According to HSE, RuCu4Al5 [P4/m] has a unit cell volume of 131.5 Å³ and a number of formula units Z of 1.